compound & symmetry & observed & theory & heat of formation [eV per atom] \\
\hline
triclinic C$_5$H$_4$O$_2$S$_2$ & P$\bar{1}$ & - & r2SCAN+D4 & -0.27 \\
tetragonal LiAlGeSe$_4$ & I$\bar{4}$ & - & r2SCAN+rVV10 & -0.83 \\
SbI3 & C2/m & SbI3 (BiI3 type, R-3): formation enthalpy = -23 kcal/mol (298 K) & r2SCAN+rVV10 & -0.35 \\
K4BeTe3O12 & R-3m & - & r²SCAN & -1.45 \\
trigonal Re$_5$Os$_3$Pd$_4$ & P3m1 & - & r²SCAN & -0.02 \\
Gd2Fe6Be11 & R-3m & - & r²SCAN & -0.03 \\
SrAuO2 & P4/mmm & - & r2SCAN+rVV10 & -1.63 \\
trigonal RaRu$_2$O$_6$ & P$\bar{3}$1m & - & r²SCAN & -1.58 \\